Calculated properties

cubic InP (F-43m), P on the In site (P_In), in the growth that favours it most
functional: r2SCAN+rVV10 with HSE06 band edges
energy of formation for net charge +2 with the electron chemical potential at the VBM: 0.23 eV
energy of formation for net charge +1 with the electron chemical potential at the VBM: 1.01 eV
energy of formation for net charge 0 with the electron chemical potential at the VBM: 2.05 eV
energy of formation for net charge -1 with the electron chemical potential at the VBM: 3.79 eV
energy of formation for net charge -2 with the electron chemical potential at the VBM: 5.58 eV

Se in place of Ge or Si at the interface of NiSi0.5Ge0.5(10-1) on Si0.5Ge0.5(111), 0.94×10¹⁴ per cm²
functional: DFT (r2SCAN)
remark: an idealized interface; this method failed its lab check
energy of segregation to the interface from within Si0.5Ge0.5: -2.59 eV
energy of segregation to the interface from within NiSi0.5Ge0.5: -1.72 eV
Schottky barrier height change for electrons relative to the clean interface: -0.05 eV